Computed values

Q: What does r²SCAN give for Y6As5S (space group No. 12)?
A: The product of λ and the phonons' mean square energy in r2SCAN is 73 meV² and the logarithmic mean energy of the phonons that couple in r2SCAN is 20.5 meV.